At the r2SCAN+rVV10 level, HfSn2 [P6222] shows a plasma frequency along a of 4.88 eV, a plasma frequency along b of 4.88 eV, a plasma frequency along c of 4.37 eV and a highest plasma frequency of any direction of 4.88 eV.